| Crystal | Space group | Method | Remark | Result |
|---|---|---|---|---|
| orthorhombic SnPbZrTiO6 | Pmm2 | MACE-MPA-0 (machine-learned potential) | doubtful: it relaxed to a cell whose proportions differ from the given one's by over 8% | volume of the unit cell 150.7 Å³; number of atoms in the cell 10 |
| trigonal PtFe2 | P-3m1 | AM05 | - | volume of the unit cell 38.77 Å³; number of formula units Z 1; volume per atom 12.92 Å³ |
| tetragonal PtAu8 | I4/mmm | EAM (force field) | - | volume of the unit cell (18 atoms) 301.7 Å³; volume per atom 16.76 Å³ |
| Rb2PdAgF6 | Fm-3m | PBEsol | - | volume of the unit cell (Z = 4) 645.3 Å³; volume per atom 16.13 Å³ |
| SrMg2Ge | Pnma | r2SCAN | - | volume of the unit cell (Z = 4) 416.8 Å³ |
| tetragonal CuAu2SnTe4 | I-42m | r2SCAN+rVV10 | - | volume of the unit cell 476.3 Å³; number of atoms in the cell 16 |
| SnSiO4 | I-4m2 | MACE-MPA-0 (machine-learned potential) | - | volume of the unit cell 139.1 Å³; number of formula units Z 2; volume per atom 11.59 Å³ |
| orthorhombic Eu2Co3RuSi4 | C222 | PBEsol | - | volume of the unit cell (20 atoms) 306.5 Å³ |
| tetragonal MgZr3Co2 | P4/mmm | PET-OMat-S (machine-learned potential) | - | volume of the unit cell (Z = 1) 110.2 Å³ |
| TiMoCu2 | Imm2 | r2SCAN | - | volume of the unit cell 110.1 Å³; number of atoms in the cell 8; volume per atom 13.76 Å³ |
| monoclinic Sc2AlBN4 | Cm | PBEsol | - | volume of the unit cell (Z = 2) 176.2 Å³; volume per atom 11.01 Å³ |
| orthorhombic NaSiP | Cmcm | r2SCAN | - | volume of the unit cell 240.0 Å³; number of formula units Z 4 |
| tetragonal Rh4Zn3P | I4/mmm | r2SCAN | - | volume of the unit cell 208.2 Å³; number of formula units Z 2 |
| Hf2NiAl3 | R-3m | r2SCAN | - | volume of the unit cell (hexagonal axes, 18 atoms) 290.0 Å³ |
| tetragonal lead(II) zirconate | P4mm | LDA | - | volume of the unit cell 70.51 Å³; number of atoms in the cell 5 |
| cubic KNaMnH6 | F-43m | r2SCAN | - | volume of the unit cell (36 atoms) 463.9 Å³ |
| tetragonal MnCoAl2 | P4/mmm | WC | - | volume of the unit cell (4 atoms) 47.55 Å³ |
| cubic W2GeSi | Fm-3m | SCAN+rVV10 | - | volume of the unit cell (16 atoms) 227.2 Å³ |
| orthorhombic ZnBeS2 | Pmc21 | r2SCAN | - | volume of the unit cell 271.4 Å³; number of formula units Z 4; volume per atom 16.96 Å³ |
| orthorhombic CsNbMoO6 | Ima2 | r2SCAN | - | volume of the unit cell 574.9 Å³; number of atoms in the cell 36 |
| Ta2Mo9 | C2/m | EAM (force field) | - | volume of the unit cell 351.5 Å³; number of atoms in the cell 22 |
| tetragonal Na2InGaS4 | I-4 | PET-OMAD-S (machine-learned potential) | - | volume of the unit cell (16 atoms) 390.9 Å³; volume per atom 24.43 Å³ |
| monoclinic NiZrSnS3 | P21/m | r2SCAN+rVV10 | - | volume of the unit cell (Z = 2) 242.3 Å³ |
| monoclinic LiAs3O4Cl2 | Pc | r2SCAN+rVV10 | - | volume of the unit cell 323.8 Å³; number of formula units Z 2 |